Calculated properties

SrPtAl₄Ge₂ [#123] by r²SCAN -> volume of the unit cell (Z = 1) 154.2 Å³
Ca4HfAs4 [P212121] by r²SCAN -> unit-cell volume 924.5 Å³, number of atoms in the cell 36
MgCdTe₂ [#115] by r2SCAN+rVV10 -> cell volume (4 atoms) 135.9 Å³, volume per atom 33.98 Å³
ZrClF [#166] by HSE06+D3 -> volume of the unit cell (hexagonal axes) 297.2 Å³, number of formula units Z 6
Tl₃PO₄ (thallium(I) phosphate) [#173] by GGA-PBE -> unit-cell volume 361.3 Å³, number of formula units Z 2
Ga2AlPSb2 [P3m1] by DFT-LDA -> cell volume V (6 atoms) 151.4 Å³
MgZrInB3 [R-3m] by r²SCAN -> volume of the unit cell (hexagonal axes, 36 atoms) 474.1 Å³
GeSb₂Se₂Te₂ [#166] by GGA-PBEsol -> cell volume V (hexagonal axes, 21 atoms) 552.4 Å³, volume per atom 26.31 Å³
RuCo [#156] by MACE-MPA-0 (machine-learned potential) -> unit-cell volume 200.9 Å³, number of formula units Z 8
HfZr₂TiO₈ [#25] by SevenNet-0+D3(BJ) (machine-learned potential) -> unit-cell volume 131.0 Å³, number of atoms in the cell 12
InAl₃P₄ [#156] by rev-vdW-DF2 -> unit cell volume 175.3 Å³, number of formula units Z 1, volume per atom 21.91 Å³
Y₂HfN₃ [#139] by HISS -> unit cell volume (12 atoms) 159.6 Å³